r2SCAN+rVV10 and r2SCAN run on monoclinic HfTiS₆ (Pm, monoclinic) (remark: signs depend on the cell's orientation) finished: piezoelectric modulus d31 = -0.4 pC/N, piezoelectric modulus d32 = -0.1 pC/N, piezoelectric modulus d33 = 2.0 pC/N, piezoelectric modulus d35 = -0.3 pC/N
r2SCAN run on half-Heusler TiNiSn (remark: signs depend on the cell's orientation) finished: piezoelectric modulus d14 = -10.4 pC/N
r2SCAN run on orthorhombic Mg₂SiO₄ (Cmc2₁, orthorhombic) (remark: signs depend on the cell's orientation) finished: piezoelectric modulus d15 = 8.2 pC/N, piezoelectric modulus d24 = 3.6 pC/N, piezoelectric modulus d31 = 1.3 pC/N, piezoelectric modulus d32 = 5.7 pC/N, piezoelectric modulus d33 = -2.5 pC/N
r2SCAN+rVV10 and r2SCAN run on Mg2HgCdSe4 (I-42m) (remark: signs depend on the cell's orientation) finished: piezoelectric modulus d14 = -11.8 pC/N, piezoelectric modulus d36 = -12.6 pC/N